DFT results

V8Mo3 [C2/m] | r²SCAN | Fermi-level DOS projected onto V 3d orbitals (per eV per V atom): 1.21 | Fermi-level DOS projected onto Mo 4d orbitals (per eV per Mo atom): 0.48
Y4GeSbTe2 [P2/m] | r2SCAN+rVV10 | Fermi-level DOS projected onto Te 5p orbitals (per eV per Te atom): 0.056
IrPdPt6 [P4/mmm] | r²SCAN | Fermi-level DOS projected onto Ir 5d orbitals (per eV per Ir atom): 2.03 | Fermi-level DOS projected onto Pd 4d orbitals (per eV per Pd atom): 0.99 | Fermi-level DOS projected onto Pt 5d orbitals (per eV per Pt atom): 1.32
Pd2AgSb2 [C2/m] | r²SCAN | Fermi-level DOS projected onto Pd 4d orbitals (per eV per Pd atom): 0.23 | Fermi-level DOS projected onto Ag 4d orbitals (per eV per Ag atom): 0.049 | Fermi-level DOS projected onto Sb 5s orbitals (per eV per Sb atom): 0.057 | Fermi-level DOS projected onto Sb 5p orbitals (per eV per Sb atom): 0.44
Nb6Al7 [R-3m] | r²SCAN | Fermi-level DOS projected onto Nb 4d orbitals (per eV per Nb atom): 1.14 | Fermi-level DOS projected onto Al 3p orbitals (per eV per Al atom): 0.16
YbCN3H3 [P6_3/m] | r²SCAN | Fermi-level DOS projected onto Yb 5d orbitals (per eV per Yb atom): 0.011 | Fermi-level DOS projected onto Yb 4f orbitals (per eV per Yb atom): 1.73 | Fermi-level DOS projected onto C 2p orbitals (per eV per C atom): 0.004 | Fermi-level DOS projected onto N 2p orbitals (per eV per N atom): 0.005 | Fermi-level DOS projected onto H 1s orbitals (per eV per H atom): 0.001
Y3CoAl3Ge2 [P-62m] | r²SCAN | Fermi-level DOS projected onto Y 4d orbitals (per eV per Y atom): 0.40 | Fermi-level DOS projected onto Co 3d orbitals (per eV per Co atom): 0.51 | Fermi-level DOS projected onto Al 3p orbitals (per eV per Al atom): 0.13 | Fermi-level DOS projected onto Ge 4s orbitals (per eV per Ge atom): 0.008 | Fermi-level DOS projected onto Ge 4p orbitals (per eV per Ge atom): 0.074
Ti2Pd2In [P4_2/mnm] | r²SCAN | Fermi-level DOS projected onto Ti 3d orbitals (per eV per Ti atom): 1.13 | Fermi-level DOS projected onto Pd 4d orbitals (per eV per Pd atom): 0.15 | Fermi-level DOS projected onto In 5s orbitals (per eV per In atom): 0.022 | Fermi-level DOS projected onto In 5p orbitals (per eV per In atom): 0.33
TiRuSn [Pnma] | r²SCAN | Fermi-level DOS projected onto Ti 3d orbitals (per eV per Ti atom): 0.55 | Fermi-level DOS projected onto Ru 4d orbitals (per eV per Ru atom): 0.49 | Fermi-level DOS projected onto Sn 5s orbitals (per eV per Sn atom): 0.026 | Fermi-level DOS projected onto Sn 5p orbitals (per eV per Sn atom): 0.12
La2Zn3Si6 [Cmcm] | r²SCAN | Fermi-level DOS projected onto La 5d orbitals (per eV per La atom): 0.46 | Fermi-level DOS projected onto La 4f orbitals (per eV per La atom): 0.072 | Fermi-level DOS projected onto Zn 3d orbitals (per eV per Zn atom): 0.011 | Fermi-level DOS projected onto Si 3p orbitals (per eV per Si atom): 0.20
La2Co [Pnma] | r²SCAN | Fermi-level DOS projected onto La 5d orbitals (per eV per La atom): 0.74 | Fermi-level DOS projected onto La 4f orbitals (per eV per La atom): 0.073 | Fermi-level DOS projected onto Co 3d orbitals (per eV per Co atom): 0.44
YbCuSb2 [P4/nmm] | r²SCAN | Fermi-level DOS projected onto Yb 5d orbitals (per eV per Yb atom): 0.28 | Fermi-level DOS projected onto Yb 4f orbitals (per eV per Yb atom): 1.04 | Fermi-level DOS projected onto Cu 3d orbitals (per eV per Cu atom): 0.13 | Fermi-level DOS projected onto Sb 5s orbitals (per eV per Sb atom): 0.031 | Fermi-level DOS projected onto Sb 5p orbitals (per eV per Sb atom): 0.41
YbZn11 [I41/amd] | r²SCAN | Fermi-level DOS projected onto Yb 5d orbitals (per eV per Yb atom): 0.40 | Fermi-level DOS projected onto Yb 4f orbitals (per eV per Yb atom): 0.63 | Fermi-level DOS projected onto Zn 3d orbitals (per eV per Zn atom): 0.004
Sc4RhAg2In [R-3m] | r²SCAN | Fermi-level DOS projected onto Sc 3d orbitals (per eV per Sc atom): 0.84 | Fermi-level DOS projected onto Rh 4d orbitals (per eV per Rh atom): 0.18 | Fermi-level DOS projected onto Ag 4d orbitals (per eV per Ag atom): 0.074 | Fermi-level DOS projected onto In 5s orbitals (per eV per In atom): 0.014 | Fermi-level DOS projected onto In 5p orbitals (per eV per In atom): 0.30
Nb3WIr4 [Pmmm] | r²SCAN | Fermi-level DOS projected onto Nb 4d orbitals (per eV per Nb atom): 0.86 | Fermi-level DOS projected onto W 5d orbitals (per eV per W atom): 0.65 | Fermi-level DOS projected onto Ir 5d orbitals (per eV per Ir atom): 0.40
La3Pt3Si7 [Amm2] | r²SCAN | Fermi-level DOS projected onto La 5d orbitals (per eV per La atom): 0.42 | Fermi-level DOS projected onto La 4f orbitals (per eV per La atom): 0.11 | Fermi-level DOS projected onto Pt 5d orbitals (per eV per Pt atom): 0.16 | Fermi-level DOS projected onto Si 3p orbitals (per eV per Si atom): 0.26
Ba2SrPd2 [Immm] | r²SCAN | Fermi-level DOS projected onto Ba 5d orbitals (per eV per Ba atom): 0.59 | Fermi-level DOS projected onto Sr 4d orbitals (per eV per Sr atom): 0.43 | Fermi-level DOS projected onto Pd 4d orbitals (per eV per Pd atom): 0.10
Zr5Ge4 [P6_3/mcm] | r²SCAN | Fermi-level DOS projected onto Zr 4d orbitals (per eV per Zr atom): 0.61 | Fermi-level DOS projected onto Ge 4s orbitals (per eV per Ge atom): 0.009 | Fermi-level DOS projected onto Ge 4p orbitals (per eV per Ge atom): 0.14
Pd3CuZn [Cmcm] | r²SCAN | Fermi-level DOS projected onto Pd 4d orbitals (per eV per Pd atom): 0.26 | Fermi-level DOS projected onto Cu 3d orbitals (per eV per Cu atom): 0.14 | Fermi-level DOS projected onto Zn 3d orbitals (per eV per Zn atom): 0.006
Ag3BO3 (silver orthoborate) [R32] | r²SCAN | Fermi-level DOS projected onto Ag 4d orbitals (per eV per Ag atom): 0.11 | Fermi-level DOS projected onto B 2p orbitals (per eV per B atom): 0.003 | Fermi-level DOS projected onto O 2p orbitals (per eV per O atom): 0.18
NiSnAs [P2_1/c] | r²SCAN | Fermi-level DOS projected onto Ni 3d orbitals (per eV per Ni atom): 0.19 | Fermi-level DOS projected onto Sn 5s orbitals (per eV per Sn atom): 0.031 | Fermi-level DOS projected onto Sn 5p orbitals (per eV per Sn atom): 0.11 | Fermi-level DOS projected onto As 4s orbitals (per eV per As atom): 0.014 | Fermi-level DOS projected onto As 4p orbitals (per eV per As atom): 0.20
Y3CSe2 [Immm] | r²SCAN | Fermi-level DOS projected onto Y 4d orbitals (per eV per Y atom): 0.47 | Fermi-level DOS projected onto C 2p orbitals (per eV per C atom): 0.080 | Fermi-level DOS projected onto Se 4p orbitals (per eV per Se atom): 0.055
Hf2Pd3Zn2 [C2/m] | r²SCAN | Fermi-level DOS projected onto Hf 5d orbitals (per eV per Hf atom): 0.74 | Fermi-level DOS projected onto Pd 4d orbitals (per eV per Pd atom): 0.17 | Fermi-level DOS projected onto Zn 3d orbitals (per eV per Zn atom): 0.006
La2Ni3ZnSi4 [P-4m2] | r²SCAN | Fermi-level DOS projected onto La 5d orbitals (per eV per La atom): 0.51 | Fermi-level DOS projected onto La 4f orbitals (per eV per La atom): 0.076 | Fermi-level DOS projected onto Ni 3d orbitals (per eV per Ni atom): 0.39 | Fermi-level DOS projected onto Zn 3d orbitals (per eV per Zn atom): 0.015 | Fermi-level DOS projected onto Si 3p orbitals (per eV per Si atom): 0.28
In2Ga [C2/m] | r²SCAN | Fermi-level DOS projected onto In 5s orbitals (per eV per In atom): 0.10 | Fermi-level DOS projected onto In 5p orbitals (per eV per In atom): 0.27 | Fermi-level DOS projected onto Ga 4s orbitals (per eV per Ga atom): 0.12 | Fermi-level DOS projected onto Ga 4p orbitals (per eV per Ga atom): 0.25
Ag4AuAl [Cmmm] | r²SCAN | Fermi-level DOS projected onto Ag 4d orbitals (per eV per Ag atom): 0.046 | Fermi-level DOS projected onto Au 5d orbitals (per eV per Au atom): 0.070 | Fermi-level DOS projected onto Al 3p orbitals (per eV per Al atom): 0.48
Hf2MoB2 [Immm] | r²SCAN | Fermi-level DOS projected onto Hf 5d orbitals (per eV per Hf atom): 0.52 | Fermi-level DOS projected onto Mo 4d orbitals (per eV per Mo atom): 0.50 | Fermi-level DOS projected onto B 2p orbitals (per eV per B atom): 0.16
SrNiGa6 [P4/mmm] | r²SCAN | Fermi-level DOS projected onto Sr 4d orbitals (per eV per Sr atom): 0.24 | Fermi-level DOS projected onto Ni 3d orbitals (per eV per Ni atom): 0.24 | Fermi-level DOS projected onto Ga 4s orbitals (per eV per Ga atom): 0.036 | Fermi-level DOS projected onto Ga 4p orbitals (per eV per Ga atom): 0.20
Mg3RhIn3 [P63/mmc] | r²SCAN | Fermi-level DOS projected onto Rh 4d orbitals (per eV per Rh atom): 0.48 | Fermi-level DOS projected onto In 5s orbitals (per eV per In atom): 0.094 | Fermi-level DOS projected onto In 5p orbitals (per eV per In atom): 0.43
Sc3Cu2Ag [P4/mmm] | r²SCAN | Fermi-level DOS projected onto Sc 3d orbitals (per eV per Sc atom): 0.83 | Fermi-level DOS projected onto Cu 3d orbitals (per eV per Cu atom): 0.11 | Fermi-level DOS projected onto Ag 4d orbitals (per eV per Ag atom): 0.057
Zr3Zn3Ga2 [Cmcm] | r²SCAN | Fermi-level DOS projected onto Zr 4d orbitals (per eV per Zr atom): 1.20 | Fermi-level DOS projected onto Zn 3d orbitals (per eV per Zn atom): 0.024 | Fermi-level DOS projected onto Ga 4s orbitals (per eV per Ga atom): 0.014 | Fermi-level DOS projected onto Ga 4p orbitals (per eV per Ga atom): 0.22
Y5Zn2Se2 [Cmce] | r²SCAN | Fermi-level DOS projected onto Y 4d orbitals (per eV per Y atom): 1.05 | Fermi-level DOS projected onto Zn 3d orbitals (per eV per Zn atom): 0.022 | Fermi-level DOS projected onto Se 4p orbitals (per eV per Se atom): 0.042